## Ti2FeIr2CuIn2 (P-4m2), 193Ir Mössbauer spectrum
r2SCAN results
mean isomer shift δ with respect to metallic iridium: 0.55 mm/s